crystal	space group	functional	result
trigonal BiTiTaO$_6$	P-31c	r2SCAN	energy above hull 21 meV/atom; cohesive energy 6.26 eV/atom; density 7.60 g/cm³; formation energy with spin-orbit coupling -2.643 eV/atom
tetragonal SrSnGeBr$_6$	P4$_2$nm	r²SCAN+rVV10	energy above hull 66 meV/atom; cohesive energy 3.25 eV/atom; density 4.04 g/cm³; formation energy with spin-orbit coupling -1.200 eV/atom
monoclinic Ra$_2$VCl$_6$	P2$_1$/c	r²SCAN+U+rVV10	energy above hull 0.0 meV/atom; density 5.01 g/cm³; formation energy with spin-orbit coupling -2.471 eV/atom
monoclinic HgNO$_3$	P2$_1$	r²SCAN+rVV10	energy above hull 25 meV/atom; cohesive energy 3.19 eV/atom; density 5.97 g/cm³; formation energy with spin-orbit coupling -0.370 eV/atom